Computed values

1. Rb2LiGeI5 [Cmc21]: r2SCAN+rVV10 average Rb Bader charge 0.82 e, average Li Bader charge 0.89 e, average Ge Bader charge 0.78 e, average I Bader charge -0.66 e
2. Ba₃MnU₂S₉ [P3̄m1]: r2SCAN+rVV10 average Ba Bader charge 1.58 e, average Mn Bader charge 1.32 e, average U Bader charge 2.11 e, average S Bader charge -1.14 e